Simulation summary

Calculations on W(110) in contact with YVO4(110) with r2SCAN+rVV10 with HSE06 band edges yield an n-type barrier height of 0.434 eV.
With r2SCAN+rVV10 with HSE06 band edges, we obtain for a Cu3Au(110) [Pm-3m] contact to LaAlO3(11-20) [R-3c] (remark: this method failed a lab check: a barrier's change between two metals on one substrate) an n-type barrier height of 2.03 eV and a p-type barrier height of 3.21 eV.
With r2SCAN with hybrid band edges, we obtain for the a-Sc0.7Zr0.3O1.65/4H-SiC interface (remark: a learned potential made the glass; this method failed a lab check: barrier for electrons) a conduction-edge offset (Sc0.7Zr0.3O1.65 relative to 4H-SiC) of 0.456 eV.
Calculations on a TaRu(101) [P4/mmm] contact to KPrS2(10-14) [R-3m] with r2SCAN+rVV10 with HSE06 band edges (remark: this method failed a lab check: a barrier's change between two metals on one substrate; 4f levels left out) yield an n-type barrier height of 0.19 eV and a p-type barrier height of 2.88 eV.
With r2SCAN with HSE06 band edges, we obtain for Ti3AlC2 deposited on diamond(110) (remark: this method failed its lab check) an n-type barrier height of 4.50 eV and a p-type barrier height of 0.80 eV.
With r2SCAN+rVV10 with HSE06 band edges, we obtain for Cmcm ZrSi(111) on C2/c CaAl4O7(110) (remark: this method failed a lab check: a barrier's change between two metals on one substrate) an n-type barrier height of 1.77 eV and a p-type barrier height of 4.11 eV.
Calculations on Sr deposited on CdTe(110) with r2SCAN with HSE06 band edges (remark: this method failed a lab check: a barrier's change between two contacts on one III–V crystal; this method failed a lab check: a barrier's change between two nitrides or other such compounds on Si or Ge) yield an n-type barrier height of -0.20 eV and a p-type barrier height of 1.45 eV.
With r2SCAN with HSE06 band edges, we obtain for Ta deposited on BP(110) (remark: this method failed a lab check: a barrier's change between two contacts on one III–V crystal; this method failed a lab check: a barrier's change between two nitrides or other such compounds on Si or Ge) an n-type barrier height of 0.99 eV and a p-type barrier height of 0.96 eV.
With r2SCAN+rVV10 with HSE06 band edges, we obtain for CuAu(101) on Si3N4(0001) (α-silicon nitride structure) an n-type barrier height of 3.97 eV.
With r2SCAN with HSE06 band edges, we obtain for LaB6 deposited on AlN(0001) (remark: this method failed its lab check) an n-type barrier height of 2.21 eV and a p-type barrier height of 3.40 eV.
Calculations on a W5Si3(110) [I4/mcm] contact to BN(0001) [P6_3/mmc] with r2SCAN+rVV10 with HSE06 band edges (remark: this method failed a lab check: a barrier's change between two metals on one substrate) yield an n-type barrier height of 2.98 eV and a p-type barrier height of 2.54 eV.
With r2SCAN+rVV10 with HSE06 band edges, we obtain for a NiAl(110) [Pm-3m] contact to TiCoSb(110) [F-43m] (remark: this method failed a lab check: a barrier's change between two metals on one substrate) an n-type barrier height of 0.36 eV and a p-type barrier height of 1.04 eV.
With r2SCAN+rVV10 with HSE06 band edges, we obtain for an Al(110) [Fm-3m] contact to SrBi2Ta2O9(100) [Cmc2_1], lattice match 2 (remark: this method failed a lab check: a barrier's change between two metals on one substrate) an n-type barrier height of 0.538 eV and a p-type barrier height of 3.20 eV.
With r2SCAN+rVV10 with HSE06 band edges, we obtain for a Ti3Al(20-21) [P6_3/mmc] contact to CdSe(10-10) [P6_3mc] (remark: this method failed a lab check: a barrier's change between two metals on one substrate) an n-type barrier height of -0.20 eV and a p-type barrier height of 1.66 eV.
Calculations on Pmmn TaNi3(010) on P4/nmm NaMgAs(001) with r2SCAN+rVV10 with HSE06 band edges (remark: this method failed a lab check: a barrier's change between two metals on one substrate) yield an n-type barrier height of 0.46 eV and a p-type barrier height of 1.29 eV.
With r2SCAN with hybrid band edges, we obtain for the a-Sr0.8Ta0.2O1.11N0.12/Si interface (remark: a learned potential made the glass; this method failed its lab check) a conduction-edge offset (Sr0.8Ta0.2O1.11N0.12 relative to Si) of 1.188 eV and a valence-edge offset (barrier for holes) of 2.258 eV.
Calculations on a PdHg(101) [P4/mmm] contact to HgCdTe2(100) [P-4m2] [zincblende (110)] with r2SCAN+rVV10 with HSE06 band edges (remark: this method failed a lab check: a barrier's change between two metals on one substrate) yield an n-type barrier height of -0.20 eV and a p-type barrier height of 0.64 eV.
Calculations on CuGa2 deposited on AlGaN2(0001) with r2SCAN with HSE06 band edges (remark: this method failed its lab check) yield an n-type barrier height of 2.20 eV and a p-type barrier height of 1.98 eV.
Calculations on a TbHg(100) [Pm-3m] contact to BaTe2(101) [I4/mcm] with r2SCAN+rVV10 with HSE06 band edges (remark: this method failed a lab check: a barrier's change between two metals on one substrate; 4f levels left out) yield an n-type barrier height of 0.187 eV and a p-type barrier height of 0.893 eV.
Calculations on a RhTe(10-10) [P6_3/mmc] contact to BAs(110) [F-43m] with r2SCAN+rVV10 with HSE06 band edges (remark: this method failed a lab check: a barrier's change between two metals on one substrate) yield an n-type barrier height of 1.32 eV and a p-type barrier height of 0.435 eV.
Calculations on NbN deposited on 3C-SiC(100) with r2SCAN with HSE06 band edges (remark: this method failed its lab check) yield an n-type barrier height of -0.13 eV and a p-type barrier height of 2.35 eV.
With r2SCAN with HSE06 band edges, we obtain for ScGe deposited on Si(110) an n-type barrier height of 0.272 eV and a p-type barrier height of 0.847 eV.
Calculations on an Y2BiO2(001) [I4/mmm] contact to Li2CN2(213) [I4/mmm] with r2SCAN+rVV10 with HSE06 band edges (remark: this method failed a lab check: a barrier's change between two metals on one substrate) yield an n-type barrier height of 1.34 eV and a p-type barrier height of 3.58 eV.
Calculations on Mg2Cu deposited on 6H-SiC(0001) with r2SCAN with HSE06 band edges (remark: this method failed its lab check) yield an n-type barrier height of 1.29 eV and a p-type barrier height of 1.62 eV.
With r2SCAN+rVV10 with HSE06 band edges, we obtain for Re(0001) in contact with CaF2(111) an n-type barrier height of 3.71 eV.
Calculations on Y5Si3 deposited on CdS(10-10) with r2SCAN with HSE06 band edges (remark: this method failed its lab check) yield an n-type barrier height of 0.09 eV and a p-type barrier height of 2.07 eV.
Calculations on interfacial Pt_Ti in the C49-TiSi2(021)/Si(110) contact (incorporated dose: 1.19x10^14 at/cm2) with DFT-r2SCAN (remark: another sort of site lies lower; a nearly equal site gives another shift; an idealized interface; this method failed its lab check) yield an n-type SBH of 0.37 eV and a Schottky barrier height to p-type material, φ_Bp of 0.41 eV.
Calculations on Hf3Rh5 deposited on AlGaN2(0001) with r2SCAN with HSE06 band edges (remark: this method failed its lab check) yield an n-type barrier height of 2.16 eV and a p-type barrier height of 2.02 eV.
Calculations on Cr(110) in contact with CaMoO4(001) with r2SCAN+rVV10 with HSE06 band edges yield an n-type barrier height of 0.584 eV.
With r2SCAN+rVV10 with HSE06 band edges, we obtain for Ni(111) in contact with CaZrO3(001) an n-type barrier height of 2.09 eV.
With r2SCAN+rVV10 with HSE06 band edges, we obtain for a VB2(10-12) [P6/mmm] contact to Hf2N2S(0001) [P-3m1] (remark: this method failed a lab check: a barrier's change between two metals on one substrate) an n-type barrier height of 0.43 eV and a p-type barrier height of 1.32 eV.
Calculations on the Pd(111)/ML GaS junction with r2SCAN+rVV10 with HSE06 band edges (remark: this method failed a lab check: a barrier's change between two contacts, against spectra) yield an n-type barrier height of 1.15 eV and a p-type barrier height of 2.13 eV.